{"formula": "chalcopyrite MgSiAs2", "sg": "I-42d", "xc": "r2SCAN meta-GGA", "unit cell volume [Å³]": 373.9, "number of formula units Z": 4}
{"formula": "InIr3NpLa", "sg": "P-3m1", "xc": "r2SCAN meta-GGA", "unit cell volume (12 atoms) [Å³]": 238.3}
{"formula": "WRuN2", "sg": "P3m1", "xc": "PET-MAD-S 1.6 (machine-learned potential)", "remark": "doubtful: it relaxed to a cell whose proportions differ from the given one's by over 8%", "unit-cell volume (Z = 1) [Å³]": 47.17}
{"formula": "FeRuZrGe", "sg": "F-43m", "xc": "optPBE-vdW", "unit-cell volume (16 atoms) [Å³]": 236.4, "volume per atom [Å³]": 14.78}
{"formula": "IrNiSi2", "sg": "Pmn21", "xc": "DFT (PBEsol)", "conventional cell volume (8 atoms) [Å³]": 105.2}
{"formula": "wurtzite HgS", "sg": "P63mc", "xc": "rev-vdW-DF2", "unit-cell volume [Å³]": 105.7, "number of formula units Z": 2, "volume per atom [Å³]": 26.43}
{"formula": "1T-SnSe2", "sg": "P-3m1", "xc": "r²SCAN+rVV10", "volume of the conventional unit cell [Å³]": 78.98, "number of formula units Z": 1}
{"formula": "MgCaSi2N4", "sg": "I-4", "xc": "r²SCAN+D4", "cell volume V [Å³]": 178.8, "number of formula units Z": 2}
{"formula": "WNb2TaO6", "sg": "R3", "xc": "DFT-LDA", "unit cell volume (hexagonal axes, Z = 3) [Å³]": 326.6, "volume per atom [Å³]": 10.89}
{"formula": "In3ZrHfMg", "sg": "I4/mmm", "xc": "HSE06 hybrid DFT", "cell volume V (24 atoms) [Å³]": 527.4, "volume per atom [Å³]": 21.97}
{"formula": "Ti2CS", "sg": "P63/mmc", "xc": "r²SCAN0", "volume of the unit cell (8 atoms) [Å³]": 97.60, "volume per atom [Å³]": 12.20}
{"formula": "Mg2CoRuSb2", "sg": "Ibam", "xc": "r2SCAN meta-GGA", "conventional cell volume [Å³]": 452.4, "number of atoms in the cell": 24, "volume per atom [Å³]": 18.85}
{"formula": "Cd2Rh", "sg": "P4/mmm", "xc": "r2SCAN meta-GGA", "unit-cell volume [Å³]": 62.10, "number of formula units Z": 1, "volume per atom [Å³]": 20.70}
{"formula": "Na2C2", "sg": "I41/acd", "xc": "r2SCAN meta-GGA", "unit-cell volume (32 atoms) [Å³]": 565.4}
{"formula": "Pb5V3O13", "sg": "P-1", "xc": "r²SCAN+U", "volume of the unit cell [Å³]": 653.5, "number of formula units Z": 2}
{"formula": "HgI2Br", "sg": "P1", "xc": "PET-MAD-S 1.6+D3(BJ) (machine-learned potential)", "cell volume V (8 atoms) [Å³]": 301.8, "volume per atom [Å³]": 37.72}